Simulation summary

DFT (LDA) predicts that Cd1 Ge1 Pb2 Te4 (Cmmm) has a volume of the conventional unit cell of 474.8 Å³ and a number of atoms in the cell of 16.
DFT-r2SCAN predicts that UHf2C3 (Immm) has a volume of the conventional unit cell of 161.9 Å³ and a number of atoms in the cell of 12.
DFT-r2SCAN predicts that YAl2 (Fd-3m) has a volume of the conventional unit cell of 484.6 Å³, a number of formula units Z of 8 and a volume per atom of 20.19 Å³.
r2SCAN+rVV10 gives FeCH$_3$PO$_3$·H$_2$O (P2$_1$) a volume of the conventional unit cell (24 atoms) of 231.4 Å³.
SevenNet-l3i5 (machine-learned potential) predicts that Rh3PtCu3 (R3m) has a volume of the conventional unit cell (hexagonal axes) of 287.6 Å³ and a number of atoms in the cell of 21.
DFT-r2SCAN predicts that Ge1 Li2 Se3 (Cmc2$_1$) has a volume of the conventional unit cell of 574.3 Å³ and a number of formula units Z of 4.
DFT-r2SCAN predicts that C1 Ge1 Mn2 Th1 (Cmcm) has a volume of the conventional unit cell (20 atoms) of 326.8 Å³.
DFT-PBEsol gives As1 Ba3 Hf3 P5 (Cm) a volume of the conventional unit cell of 572.6 Å³ and a number of formula units Z of 2.
PBE+D3(BJ) predicts that S1 Se1 Sn1 (P1) has a volume of the conventional unit cell of 215.9 Å³, a number of atoms in the cell of 9 and a volume per atom of 23.99 Å³.
DFT-r2SCAN predicts that moganite (SiO$_2$) (C2/c) has a volume of the conventional unit cell (Z = 12) of 455.0 Å³.
DFT-r2SCAN predicts that Cu2 Ge1 Te4 Zn1 (Aem2) has a volume of the conventional unit cell (Z = 4) of 871.0 Å³.
DFT-PBEsol predicts that As4 In5 N1 (R3m) has a volume of the conventional unit cell (hexagonal axes, Z = 3) of 765.5 Å³.
DFT-r2SCAN predicts that N2 Ta1 Ti1 (I4$_1$/amd) has a volume of the conventional unit cell of 161.3 Å³ and a number of atoms in the cell of 16.
rVV10 predicts that Sb3 Sc1 Se4 Te2 (Cm) has a volume of the conventional unit cell of 595.2 Å³ and a number of formula units Z of 2.
DFT (LDA) gives In2 S3 (R$\bar{3}$) a volume of the conventional unit cell (hexagonal axes, 30 atoms) of 665.1 Å³.
DFT-PBE gives Co1 Dy2 Ge1 Si3 (Cmcm) a volume of the conventional unit cell of 528.1 Å³ and a number of atoms in the cell of 28.